Formula & Space group & Method & Result & experimental value \\
\hline
BaAlGe & P2$_1$3 & r2SCAN & energy above the convex hull 84 meV/atom; cohesive energy 3.66 eV atom⁻¹; total density of states (TDOS) at E$_F$ 0.17 per eV per atom; Sommerfeld parameter γ from the bare DOS at E$_F$ 1.20 mJ/(mol K²); calculated density 4.55 g/cc & - \\
PdPt$_3$Cu$_2$ & Fddd & r2SCAN & energy above the convex hull 24 meV/atom; cohesive energy 4.94 eV atom⁻¹; total density of states (TDOS) at E$_F$ 0.98 per eV per atom; Sommerfeld parameter γ from the bare DOS at E$_F$ 13.86 mJ/(mol K²); calculated density 16.03 g/cc; ΔE$_f$ with SOC -0.116 eV atom⁻¹ & - \\
Mg3Cu2Ga9 & Immm & r2SCAN & energy above the convex hull 48 meV/atom; cohesive energy 2.84 eV atom⁻¹; total density of states (TDOS) at E$_F$ 0.27 per eV per atom; Sommerfeld parameter γ from the bare DOS at E$_F$ 9.1 mJ/(mol K²); calculated density 5.84 g/cc & - \\
MgMn$_2$Pd$_3$ & P2/m & r2SCAN & energy above the convex hull 20 meV/atom; cohesive energy 3.99 eV atom⁻¹; total density of states (TDOS) at E$_F$ 0.19 per eV per atom; Sommerfeld parameter γ from the bare DOS at E$_F$ 2.64 mJ/(mol K²); calculated density 8.34 g/cc & - \\
MnRh6Pd & P4/mmm & r2SCAN & energy above the convex hull 86 meV/atom; cohesive energy 5.06 eV atom⁻¹; total density of states (TDOS) at E$_F$ 1.45 per eV per atom; Sommerfeld parameter γ from the bare DOS at E$_F$ 27.28 mJ/(mol K²); calculated density 11.67 g/cc & - \\
Mg$_6$Rh$_5$ & Immm & r2SCAN & energy above the convex hull 48 meV/atom; cohesive energy 3.82 eV atom⁻¹; total density of states (TDOS) at E$_F$ 0.46 per eV per atom; Sommerfeld parameter γ from the bare DOS at E$_F$ 11.9 mJ/(mol K²); calculated density 6.23 g/cc & - \\
LaHfNbN$_3$ & P2$_1$/m & r2SCAN & energy above the convex hull 31 meV/atom; cohesive energy 6.79 eV atom⁻¹; total density of states (TDOS) at E$_F$ 0.31 per eV per atom; Sommerfeld parameter γ from the bare DOS at E$_F$ 4.44 mJ/(mol K²); calculated density 9.44 g/cc; ΔE$_f$ with SOC -1.604 eV atom⁻¹ & - \\
Sr$_7$Al$_{13}$ & P$\bar{3}$m1 & r2SCAN & energy above the convex hull 4 meV/atom; cohesive energy 3.26 eV atom⁻¹; total density of states (TDOS) at E$_F$ 0.43 per eV per atom; Sommerfeld parameter γ from the bare DOS at E$_F$ 20.2 mJ/(mol K²); calculated density 3.24 g/cc & - \\
CuMnRhSe$_4$ & Imma & r2SCAN & energy above the convex hull 0.0 meV/atom; cohesive energy 3.81 eV atom⁻¹; total density of states (TDOS) at E$_F$ 0.36 per eV per atom; Sommerfeld parameter γ from the bare DOS at E$_F$ 6.02 mJ/(mol K²); calculated density 6.44 g/cc & - \\
MnNi$_6$Rh$_2$ & C2/m & r2SCAN & energy above the convex hull 40 meV/atom; cohesive energy 4.73 eV atom⁻¹; total density of states (TDOS) at E$_F$ 0.99 per eV per atom; Sommerfeld parameter γ from the bare DOS at E$_F$ 20.97 mJ/(mol K²); calculated density 9.66 g/cc & - \\
Mn$_2$FeZnC & P4/mmm & r2SCAN & energy above the convex hull 38 meV/atom; cohesive energy 4.09 eV atom⁻¹; total density of states (TDOS) at E$_F$ 0.36 per eV per atom; Sommerfeld parameter γ from the bare DOS at E$_F$ 4.20 mJ/(mol K²); calculated density 6.75 g/cc & - \\
Zr$_2$ZnSi & P2$_1$/m & r2SCAN & energy above the convex hull 38 meV/atom; cohesive energy 5.06 eV atom⁻¹; total density of states (TDOS) at E$_F$ 0.60 per eV per atom; Sommerfeld parameter γ from the bare DOS at E$_F$ 5.60 mJ/(mol K²); calculated density 6.22 g/cc & - \\
NaCl-type YbS & - & r2SCAN & energy above the convex hull 0.0 meV/atom; cohesive energy 4.95 eV atom⁻¹; total density of states (TDOS) at E$_F$ 0.51 per eV per atom; Sommerfeld parameter γ from the bare DOS at E$_F$ 2.40 mJ/(mol K²); calculated density 7.94 g/cc; ΔE$_f$ with SOC -2.453 eV atom⁻¹ & cohesive energy 199.4 kcal/mol (mass spectrometry), density 7.38 g/cm³, formation enthalpy -97.9 kcal/mol (298 K) \\
Ba$_4$Ag$_2$O & I4/mmm & r2SCAN & energy above the convex hull 61 meV/atom; cohesive energy 3.28 eV atom⁻¹; total density of states (TDOS) at E$_F$ 0.75 per eV per atom; Sommerfeld parameter γ from the bare DOS at E$_F$ 12.39 mJ/(mol K²); calculated density 5.25 g/cc & - \\
Ti6Co5 & Cmmm & r2SCAN & energy above the convex hull 101 meV/atom; cohesive energy 4.97 eV atom⁻¹; total density of states (TDOS) at E$_F$ 0.70 per eV per atom; Sommerfeld parameter γ from the bare DOS at E$_F$ 18.3 mJ/(mol K²); calculated density 6.26 g/cc & - \\
Ca$_2$IrPt$_3$Al$_4$ & P$\bar{4}$m2 & r2SCAN & energy above the convex hull 10 meV/atom; cohesive energy 5.33 eV atom⁻¹; total density of states (TDOS) at E$_F$ 0.35 per eV per atom; Sommerfeld parameter γ from the bare DOS at E$_F$ 8.2 mJ/(mol K²); calculated density 8.71 g/cc; ΔE$_f$ with SOC -1.042 eV atom⁻¹ & - \\
Ba$_3$Sr$_2$Au$_2$ & C2/m & r2SCAN & energy above the convex hull 12 meV/atom; cohesive energy 2.85 eV atom⁻¹; total density of states (TDOS) at E$_F$ 0.72 per eV per atom; Sommerfeld parameter γ from the bare DOS at E$_F$ 11.83 mJ/(mol K²); calculated density 5.29 g/cc; ΔE$_f$ with SOC -0.491 eV atom⁻¹ & - \\
Co$_2$Ru$_2$Ir$_5$ & P$\bar{1}$ & r2SCAN & energy above the convex hull 79 meV/atom; cohesive energy 6.36 eV atom⁻¹; total density of states (TDOS) at E$_F$ 1.06 per eV per atom; Sommerfeld parameter γ from the bare DOS at E$_F$ 22.50 mJ/(mol K²); calculated density 17.66 g/cc; ΔE$_f$ with SOC 0.035 eV atom⁻¹ & - \\
ordered Cu$_3$In$_{0.5}$Ga$_{0.5}$ & Pmm2 & r2SCAN & energy above the convex hull 28 meV/atom; cohesive energy 3.62 eV atom⁻¹; total density of states (TDOS) at E$_F$ 0.31 per eV per atom; Sommerfeld parameter γ from the bare DOS at E$_F$ 2.88 mJ/(mol K²); calculated density 9.04 g/cc & - \\
InZr$_5$S$_8$ & Cm & r2SCAN & energy above the convex hull 55 meV/atom; cohesive energy 5.56 eV atom⁻¹; total density of states (TDOS) at E$_F$ 0.51 per eV per atom; Sommerfeld parameter γ from the bare DOS at E$_F$ 16.8 mJ/(mol K²); calculated density 4.40 g/cc & - \\
Ca$_2$Ir$_3$InGa$_4$ & P$\bar{4}$m2 & r2SCAN & energy above the convex hull 74 meV/atom; cohesive energy 4.49 eV atom⁻¹; total density of states (TDOS) at E$_F$ 0.40 per eV per atom; Sommerfeld parameter γ from the bare DOS at E$_F$ 9.5 mJ/(mol K²); calculated density 9.20 g/cc; ΔE$_f$ with SOC -0.548 eV atom⁻¹ & - \\
Ti$_2$FeNi & P4/mmm & r2SCAN & energy above the convex hull 21 meV/atom; cohesive energy 4.96 eV atom⁻¹; total density of states (TDOS) at E$_F$ 0.92 per eV per atom; Sommerfeld parameter γ from the bare DOS at E$_F$ 8.64 mJ/(mol K²); calculated density 6.55 g/cc & - \\
Ta$_4$CoZn & P4/mcc & r2SCAN & energy above the convex hull 37 meV/atom; cohesive energy 6.44 eV atom⁻¹; total density of states (TDOS) at E$_F$ 0.81 per eV per atom; Sommerfeld parameter γ from the bare DOS at E$_F$ 11.46 mJ/(mol K²); calculated density 14.67 g/cc; ΔE$_f$ with SOC -0.113 eV atom⁻¹ & - \\
Ba$_2$RhPtSn$_4$ & Amm2 & r2SCAN & energy above the convex hull 3 meV/atom; cohesive energy 4.29 eV atom⁻¹; total density of states (TDOS) at E$_F$ 0.41 per eV per atom; Sommerfeld parameter γ from the bare DOS at E$_F$ 7.76 mJ/(mol K²); calculated density 8.00 g/cc; ΔE$_f$ with SOC -0.753 eV atom⁻¹ & - \\